Simulation summary

When MoCo3 (P4/mmm) is calculated with PBEsol (remark: another spin order may be lower), the total spin moment is 3.57 μB per formula unit.
When orthorhombic CuInTe2 (copper indium telluride) (Pmc21) is calculated with r2SCAN+rVV10, the total spin moment per formula unit is 0.00 μB.
When tetragonal Cu2CdBr4 (I-42m) is calculated with r2SCAN+rVV10, the net magnetic moment is 0.00 μB/formula unit.
When tetragonal Fe6CoSi7 (P4/mmm) is calculated with MS-PBEl (remark: another spin order may be lower), the magnetic moment is 1.00 μB per formula unit.